Simulation summary

GGA-PBEsol gives Nb2CN (P4/mmm) a bulk modulus K of 329 GPa.
GGA-PBEsol predicts that wurtzite AlN (P63mc) (+2% biaxial strain in the (0001) plane) has a bulk modulus K of 178 GPa. In the lab, unstrained AlN (wurtzite, P63mc) shows a bulk modulus of 202 GPa.
GGA-PBEsol gives TaMo2N3 (P-62m) a bulk modulus K of 370 GPa.
SevenNet-0 (machine-learned potential) gives HfTaVC2 (R3m) a bulk modulus K of 238 GPa.
GGA-PBEsol gives zinc-blende AlP (F-43m) (+1.2% shear strain between [110] and [001]) a bulk modulus K of 87 GPa. Measurements on unstrained AlP (F-43m) find a bulk modulus of 95 GPa.
PET-OMAD-S (machine-learned potential) predicts that VMo3N4 (P-6m2) has a bulk modulus K of 331 GPa.
r²SCAN predicts that ordered Ta0.5Nb0.5C (P-6m2) has a bulk modulus K of 292 GPa.
GGA-PBEsol gives layered LiRhO2 (R-3m) (-2% biaxial strain in the (0001) plane) a bulk modulus K of 143 GPa.